DFT results

Compound  Space group  Functional  Result
Ti₅Zn  P4/mmm  r2SCAN  unit cell volume (Z = 1) 100.3 Å³; volume per atom 16.72 Å³
KLaSn₂O₆  Imm2  HSE06  unit cell volume 264.4 Å³; number of formula units Z 2
AgCuAl₂S₄  I4̄2m  r2SCAN  unit cell volume 314.4 Å³; number of atoms in the cell 16
HfPdRuGa  F-43m  PBEsol  unit cell volume (Z = 4) 246.4 Å³